| Formula | Symmetry | Method | Remark | Result |
|---|---|---|---|---|
| 3C-SiC | F-43m | PET-OMat-S (machine-learned potential) | - | unit cell volume (8 atoms) 83.81 Å³ |
| La<sub>6</sub>AgAuO<sub>12</sub> | C2/m | r²SCAN | - | volume of the conventional unit cell 619.2 Å³; number of formula units Z 2 |
| PbSnBi<sub>2</sub> | P3m1 | GGA-PBE | - | volume of the conventional unit cell 154.5 Å³; number of atoms in the cell 4 |
| RaPb<sub>2</sub>I<sub>6</sub> | C2/m | r2SCAN+rVV10 | - | conventional cell volume 837.7 Å³; number of atoms in the cell 18 |
| HfTaNbWSi<sub>2</sub> | Ama2 | GGA-PBEsol | - | conventional cell volume 382.9 Å³; number of formula units Z 4 |
| BaNiCu<sub>2</sub> | R-3m | WC | - | conventional cell volume (hexagonal axes, 12 atoms) 239.2 Å³ |
| Ru<sub>5</sub>Rh<sub>3</sub> | Im-3m | AM05 | doubtful | unit cell volume 218.2 Å³; number of formula units Z 2; volume per atom 13.64 Å³ |
| Rh2O3(II)-type alumina | - | MACE-MPA-0 (machine-learned potential) | - | unit-cell volume (Z = 4) 170.7 Å³; volume per atom 8.536 Å³ |
| Co<sub>2</sub>STe | P-4m2 | r2SCAN-L | - | unit-cell volume 71.20 Å³; number of formula units Z 1; volume per atom 17.80 Å³ |
| CsCuS | Cmcm | r2SCAN+rVV10 | - | cell volume (12 atoms) 367.0 Å³ |
| Cd<sub>3</sub>ZnSe<sub>4</sub> | I-42m | r2SCAN+rVV10+SOC | - | cell volume V 427.9 Å³; number of formula units Z 2 |
| ZnAg<sub>3</sub> | Imm2 | PET-MAD-S 1.6 (machine-learned potential) | - | unit cell volume 132.4 Å³; number of atoms in the cell 8 |
| Ag<sub>2</sub>ZnGeTe<sub>4</sub> | I-42m | rev-vdW-DF2 | - | volume of the conventional unit cell 508.1 Å³; number of atoms in the cell 16 |
| Sc2TiNi3 | Immm | r²SCAN | - | cell volume V 182.5 Å³; number of formula units Z 2 |
| HfSnGe2O8 | Cmmm | GGA-PBEsol | - | unit-cell volume (Z = 2) 260.8 Å³ |
| LaPt<sub>2</sub>B<sub>2</sub>C (lanthanum platinum borocarbide) | I4/mmm | r²SCAN | - | cell volume 162.0 Å³; number of formula units Z 2 |